{"formula": "FeCo2Pd4", "sg": "No. 166", "xc": "DFT (PBEsol)", "unit cell volume (hexagonal axes) [Å³]": 276.5, "number of atoms in the cell": 21, "volume per atom [Å³]": 13.17}
{"formula": "HgCd3Sb3As2P3", "sg": "No. 1", "xc": "HSE06 hybrid DFT", "unit cell volume [Å³]": 317.2, "number of atoms in the cell": 12}
{"formula": "GaScAlInN4", "sg": "No. 8", "xc": "DFT-LDA", "unit cell volume [Å³]": 162.6, "number of atoms in the cell": 16}
{"formula": "Sr4Pd2LiCuAs4", "sg": "No. 44", "xc": "PET-OMat-S (machine-learned potential)", "unit cell volume [Å³]": 571.8, "number of formula units Z": 2}
{"formula": "In2Ga2BAlAs6", "sg": "No. 8", "xc": "DFT (PBEsol)", "unit cell volume [Å³]": 543.3, "number of formula units Z": 2, "volume per atom [Å³]": 22.64}
{"formula": "In3AlP4", "sg": "R3m", "xc": "DFT (PBEsol)", "unit cell volume (hexagonal axes, 24 atoms) [Å³]": 578.1, "volume per atom [Å³]": 24.09}
{"formula": "CaYNi2As2", "sg": "No. 164", "xc": "r2SCAN meta-GGA", "unit cell volume [Å³]": 112.3, "number of formula units Z": 1}
{"formula": "DyPd5Ge", "sg": "No. 123", "xc": "r2SCAN meta-GGA", "unit cell volume (Z = 1) [Å³]": 116.8}